Task: estimate the HSE06 with spin-orbit coupling result for ordered Mg0.5Cd0.5SiAs2 (Pc).
Answer: theoretical band gap 1.9 eV

Q: What does HSE06 with spin-orbit coupling give for Hf1 S3 (P21/m)?
A: The offset of the lowest direct bandgap above the fundamental bandgap (HSE06 hybrid functional with spin–orbit interaction) is 0.04 eV and the decrease in the HSE06 bandgap on including SOC is 0.02 eV.

Q: What does DFT (r2SCAN) give for Cu2Co9O11 (P-1)?
A: The theoretical band gap is 0.3 eV.

Q: What does DFT (r2SCAN) give for C3 Ta1 Ti2 (P-3m1)?
A: The ΔH_f is -1.0 eV per atom.

Q: What does DFT (r2SCAN) give for Cs1 F3 Pd1 (Pm-3m)?
A: The density is 5.76 g/cm3 and the energy of cohesion is 3.56 eV per atom.

Q: What does HSE06@PBE give for Al6 N1 P5 (P31m)?
A: The theoretical minimum direct band gap is 2.471 eV.

Q: What does r²SCAN+rVV10 give for Br1 I1 Zr1 (Pnma)?
A: The ΔH_f is -1.3 eV per atom.

Task: estimate the DFT (r2SCAN) result for Al3 Ba1 Cu6 Sr2 (P-3m1).
Answer: ΔH_f -0.3 eV per atom

Task: estimate the DFT (PBEsol) result for high-temperature clinoenstatite (MgSiO3) (C2/c) (+1.5% biaxial strain in the (001) plane).
Answer: direction-averaged hole mass m_h (harmonic mean) 3.527 m0

Q: What does DFT (r2SCAN) give for B2 Lu1 O6 Sc1 (P2/c)?
A: The ΔH_f is -3.3 eV per atom.

Q: What does hybrid DFT (HSE06) give for Cs2 F6 In1 Rb1 (Fm-3m)?
A: The theoretical band gap is 7.6 eV.

Q: What does VASP (PBEsol with hybrid band edges) give for GaSb grown in a hydrogen ambient (10^−1 bar, 400 °C, anion share 0.6) with Zn at a doping level of 10^17.8 cm⁻³ and given a post-growth anneal at 400 °C?
A: The log10 hole carrier concentration (cm-3) is 17.81, the log₁₀ of the concentration of compensating charges in cm⁻³ is 12.22, the log₁₀(solubility/cm⁻³) is 20.01 and the dopant supersaturation is -0.667 eV.

Q: What does hybrid DFT (HSE06) give for rhombohedral Al4C3 (+1.5% uniaxial strain along [0001])?
A: The theoretical minimum direct band gap is 2.918 eV.

Q: What does DFT (r2SCAN) give for C2 Ca1 N2 S2 (P-4m2)?
A: The optical dielectric constant is 3.33, the lowest Γ-point optical vibrational wavenumber is 106 cm⁻¹ and the frequency of the highest optical mode at the Γ point (LO–TO splitting included) is 2117 cm⁻¹.

Task: estimate the r²SCAN+rVV10 result for Bi1 Rh1 S1 (P213).
Answer: volume per atom 19 A^3/atom

Task: estimate the hybrid DFT (HSE06) result for Bi2 Cl3 O4 Tl3 (P4/mmm).
Answer: theoretical smallest valence-to-conduction band separation at the same k-point 2.86 eV